Computed values

Compound & System & Functional & Thickness excluding van der Waals radii [Å] & Average outward movement of the atoms coordinating the defect site [Å] & Maximum host-atom displacement Δr_max [Å] \\
\hline
BiSb2GaSe6 & neutral Sb-site vacancy (5-fold site) in a sheet, cell size N_atoms = 20 & PBEsol & 7.459 & -0.324 & 1.225 \\
In7GaSe8 & neutral Se vacancy (site 1 of 4) in a sheet, 32-atom cell & r2SCAN & 5.457 & -0.151 & 0.419 \\
TiSnS3Se & neutral S-site vacancy (site 2 of 3) in a sheet, cell size N_atoms = 36 & r2SCAN & 3.129 & 0.394 & 0.429 \\